Computed values

CsBiHf2O6 (space group Pmc21)
functional: DFT (PBEsol)
volumetric mass density: 9.11 g/cm³

BiTaS$_{2}$ (space group P6$_{3}$/mmc)
functional: r2SCAN+rVV10
volumetric mass density: 8.79 g/cm³
ΔE vs. competing phases: 22 meV/atom
E$_{coh}$ per atom: 5.18 eV atom⁻¹
D(E$_{F}$): 0.20 per eV per atom

Li$_{11}$Ta$_{3}$O$_{9}$F$_{4}$ (space group Cm)
functional: r2SCAN+rVV10
volumetric mass density: 5.66 g/cm³
ΔE vs. competing phases: 38 meV/atom

CuCdSeI (space group P-3m1)
functional: r2SCAN+D4
volumetric mass density: 5.69 g/cm³

SrPdGe (space group Pnma)
functional: r2SCAN meta-GGA
volumetric mass density: 6.75 g/cm³
ΔE vs. competing phases: 92 meV/atom
D(E$_{F}$): 0.55 per eV per atom

TaNSe (space group P2$_{1}$3)
functional: r2SCAN meta-GGA
volumetric mass density: 9.95 g/cm³
E$_{coh}$ per atom: 6.04 eV atom⁻¹

Co$_{3}$FeSe$_{4}$S$_{4}$ (space group R3)
functional: r2SCAN meta-GGA
volumetric mass density: 6.13 g/cm³
ΔE vs. competing phases: 47 meV/atom
E$_{coh}$ per atom: 3.76 eV atom⁻¹
D(E$_{F}$): 0.28 per eV per atom

Li$_{3}$PSe$_{4}$ (space group I$\bar{4}$2m)
functional: r2SCAN meta-GGA
volumetric mass density: 3.31 g/cm³
ΔE vs. competing phases: 22 meV/atom
E$_{coh}$ per atom: 3.17 eV atom⁻¹

BaSbCl (space group Pnma)
functional: DFT (PBE)
volumetric mass density: 4.43 g/cm³
ΔE vs. competing phases: 77 meV/atom
E$_{coh}$ per atom: 3.61 eV atom⁻¹

LiB6C (space group Amm2)
functional: DFT (PBE)
volumetric mass density: 2.28 g/cm³
ΔE vs. competing phases: 72 meV/atom
E$_{coh}$ per atom: 6.05 eV atom⁻¹

Li$_{6}$TiSi$_{2}$O$_{9}$ (space group Cmc2$_{1}$)
functional: r2SCAN meta-GGA
volumetric mass density: 2.62 g/cm³
ΔE vs. competing phases: 37 meV/atom
E$_{coh}$ per atom: 5.47 eV atom⁻¹

Ba$_{4}$Zr$_{4}$Te$_{3}$Se$_{9}$ (space group Pm)
functional: r2SCAN+D3
volumetric mass density: 5.71 g/cm³
ΔE vs. competing phases: 8 meV/atom

NaSi (space group C2/c)
functional: r2SCAN meta-GGA
volumetric mass density: 1.79 g/cm³
ΔE vs. competing phases: -62 meV/atom
E$_{coh}$ per atom: 2.94 eV atom⁻¹

Sm$_{2}$O$_{3}$ (space group P6$_{3}$)
functional: r2SCAN meta-GGA
volumetric mass density: 6.84 g/cm³
lab value: Sm2O3 (phase not stated): density = 7.2 g/cm³ (X-ray density)

CdGeO3 ilmenite (space group R-3)
functional: r2SCAN meta-GGA
volumetric mass density: 6.83 g/cm³
ΔE vs. competing phases: 12 meV/atom
E$_{coh}$ per atom: 4.33 eV atom⁻¹
lab value: CdGeO3 (diopside type, C2/c): density = 5.7 g/cm³ (direct density measurement)

Mn4F11 (space group P1)
functional: r2SCAN+U
volumetric mass density: 3.74 g/cm³
ΔE vs. competing phases: 38 meV/atom

BaSrAgSb (space group F-43m)
functional: r2SCAN+rVV10
volumetric mass density: 5.72 g/cm³
ΔE vs. competing phases: 81 meV/atom
E$_{coh}$ per atom: 3.35 eV atom⁻¹

Pd$_{3}$Al (space group Pm$\bar{3}$m)
functional: r2SCAN meta-GGA
volumetric mass density: 9.91 g/cm³
ΔE vs. competing phases: 50 meV/atom
E$_{coh}$ per atom: 4.57 eV atom⁻¹
D(E$_{F}$): 0.74 per eV per atom

MgNiB (space group Pnma)
functional: r2SCAN meta-GGA
volumetric mass density: 4.70 g/cm³
ΔE vs. competing phases: 146 meV/atom
E$_{coh}$ per atom: 4.33 eV atom⁻¹
D(E$_{F}$): 0.33 per eV per atom

BaSr2Ge2N2 (space group P21/m)
functional: r2SCAN+rVV10
volumetric mass density: 4.96 g/cm³
ΔE vs. competing phases: -8 meV/atom
E$_{coh}$ per atom: 4.25 eV atom⁻¹
D(E$_{F}$): 0.17 per eV per atom

NbCo2Al (space group P4/mmm)
functional: DFT (PBEsol)
volumetric mass density: 7.947 g/cm³
mean distance to the closest neighbouring atom: 2.495 Å
lattice parameter a: 2.765 Å
c-axis lattice parameter: 6.500 Å
average of the 14 shortest interatomic distances from the Co site: 2.708 Å

stannite-type Cu$_{2}$CdGeTe$_{4}$
functional: r2SCAN meta-GGA
volumetric mass density: 5.96 g/cm³
ΔE vs. competing phases: 10 meV/atom
E$_{coh}$ per atom: 2.96 eV atom⁻¹
lab value: density = 6.05 g/cm³ (tetragonal)

LiCu$_{2}$As$_{2}$ (space group I4/mmm)
functional: r2SCAN meta-GGA
volumetric mass density: 5.72 g/cm³
E$_{coh}$ per atom: 3.26 eV atom⁻¹
D(E$_{F}$): 0.202 per eV per atom

NaPH$_{2}$S$_{4}$ (space group P2$_{1}$)
functional: r2SCAN+rVV10
volumetric mass density: 1.95 g/cm³
E$_{coh}$ per atom: 3.19 eV atom⁻¹